DFT results

ordered Mg0.5Zn0.5S (Pmc2_1), self-trapped hole (STH) by r²SCAN (remark: no self-trapped carrier was found) => polaron binding energy 0.00 eV
Ba3Sn2 (P4_32_12), electron trapped by its own lattice distortion by r²SCAN (remark: no self-trapped carrier was found) => polaron binding energy 0.00 eV
wurtz-stannite Ag2CdS4Si, self-trapped hole (STH) by r²SCAN (remark: no self-trapped carrier was found) => polaron binding energy 0.00 eV
Ba2InNbO6 (Fm-3m), self-trapped hole by r²SCAN => polaron binding energy 0.41 eV, level energy relative to the VBM (E − E_VBM) 1.46 eV, distortion energy E_dist 1.05 eV, activation energy for hopping 0.12 eV
Mg6O8Sn (Fm-3m), self-trapped hole (STH) by r²SCAN (remark: The perfect crystal gains by a distortion that a defect or a carrier set off in another calculation, so it is probably unstable at 0 K, and these numbers are for the undistorted form) => polaron binding energy 0.51 eV, level energy relative to the VBM (E − E_VBM) 1.69 eV, distortion energy E_dist 1.18 eV
CdInSbTe (R3m), self-trapped hole (STH) by r2SCAN+rVV10 (remark: no self-trapped carrier was found) => polaron binding energy 0.00 eV
N4Sr3W (Pmn2_1), electron trapped by its own lattice distortion by r²SCAN (remark: no self-trapped carrier was found) => polaron binding energy 0.00 eV